DFT results

| compound | symmetry | method | formation energy [eV per atom] |
|---|---|---|---|
| manganese palladium hydride Mn2PdH2 | #139 | r²SCAN | -0.15 |
| mercury molybdenum oxide Hg3MoO6 | #160 | r2SCAN+D4 | -1.04 |